First-principles data

fluorite CeO₂ by Boltzmann equation in r²SCAN+U → wave-like tunneling fraction of the lattice thermal conductivity at 300 K from the Boltzmann transport equation with r2SCAN+U 3.71 %, ratio of maximum to minimum directional lattice thermal conductivity at 300 K from the Boltzmann transport equation with r2SCAN+U 1.00, r2SCAN+U BTE phonon thermal conductivity κph in the direction of poorest heat conduction at 300 K 13.94 W m-1 K-1, mean fractional linewidth ⟨Γ/ω⟩ at T = 300 K from the r2SCAN+U phonon Boltzmann equation 2.23 %, isotropically averaged lattice contribution to the thermal conductivity at 300 K (DFT+U, r2SCAN functional) 13.9 W m-1 K-1 [observed: thermal conductivity 11.5 W/(m K) (ceramic, 311 K, bulk density 6.20 g/cm3, not fully dense)]
orthorhombic Gd₂TiO₅ by Boltzmann equation in r²SCAN+U → wave-like tunneling fraction of the lattice thermal conductivity at 300 K from the Boltzmann transport equation with r2SCAN+U 7.79 %, mean relative phonon linewidth at 300 K (r2SCAN+U) 2.2 %
La2Ni2O5 (C2/c) by Boltzmann equation in r²SCAN+U → wave-like tunneling fraction of the lattice thermal conductivity at 300 K from the Boltzmann transport equation with r2SCAN+U 17.00 %, mean fractional linewidth ⟨Γ/ω⟩ at T = 300 K from the r2SCAN+U phonon Boltzmann equation 3.80 %